Computed values

* CdI2-type PtO$_{2}$: r2SCAN+rVV10 electron mass m* in the basal (ab) plane 0.84 m₀, c-axis electron effective mass 1.3 m₀
* Pb2TcBr8 (C2/m): r2SCAN+rVV10 volume 33.2 Å³ per atom
* monoclinic ordered In$_{0.5}$GaAl$_{0.5}$O$_{3}$ (#15): r2SCAN with independent particles and HSE06's gap, at long wavelengths independent-particle birefringence Δn in the long-wavelength limit 0.045, long-wavelength refractive index (IPA) 1.84
* C11H9ClN4OS2 (P-1): r2SCAN+rVV10 effective mass of electrons 11.00 m₀